* MgBe4TeSe4 (P21): HSEsol calculated E_gap 3.6 eV
* orthorhombic CsAuO (Cmcm, orthorhombic), (1 0 0) facet, 8.7 Å slab: HSE06@PBE CBM depth below vacuum 1.7 eV
* RbO3Br (R3m), +1% biaxial strain in the (0001) plane: DFT-PBEsol strain energy 0.299 meV/atom, mean in-plane stress σ∥ (positive = tensile) 0.441 GPa
* monoclinic BaLu3ZrN5 (P2_1/m, monoclinic): DFT-r2SCAN density 9.53 g cm⁻³, energy above the lowest-energy combination of other phases 83 meV/atom, cohesive energy Ec 6.24 eV per atom
* trigonal ordered Cd0.5Zn0.5S (P3m1, trigonal), -3.6% uniaxial strain parallel to [0001]: DFT-PBEsol static εr 9
* cubic LiTbAl6 (Fm-3m, cubic): DFT-r2SCAN density 3.78 g cm⁻³, energy above the lowest-energy combination of other phases 76 meV/atom, DOS(EF) 0.32 per eV per atom
* Fe2Cr4TeS7 (R3m): DFT-r2SCAN atomic volume 18 Å3/atom
* HgAsO3 (P-31m): DFT-HSE06 calculated E_gap 2.6 eV
* monoclinic SbS2 (C2/m, monoclinic), gap: HSE06, wavelength: 589, thickness: 500: r²SCAN+rVV10 with independent particles and HSE06's gap ion-clamped dielectric constant within the independent-particle approximation (IPA) 8.62
* IrCuIn2 (P4/mmm): DFT-PBE (remark: doubtful: it includes the strain energy of another functional's geometry) E_form 0.1 eV per atom
* tetragonal ZrNbC2 (P4/mmm, tetragonal), (1,1) superlattice: DFT-r2SCAN phonon-limited basal-plane resistivity at 300 K 31.39 uOhm cm, c-axis electron-phonon resistivity at 300 K 20.10 uOhm cm, total EPC strength λ 0.807, 300 K electron mean free path 4.503 nm [experimental value: Zr0.5Nb0.5C (alloy, Fm-3m): resistivity 68 μΩ cm (before irradiation)]
* trigonal CsLuMo2O8 (P-3m1, trigonal): DFT-HSE06 calculated E_gap 5.6 eV